First-principles data

Task: estimate the r2SCAN+U result for Ni9O10 (space group C2/m).
Answer: formation energy per atom -1.12 eV per atom

Q: What does r²SCAN give for inverse spinel Mg2SnO4 (space group Imma)?
A: The formation energy per atom is -2.50 eV per atom.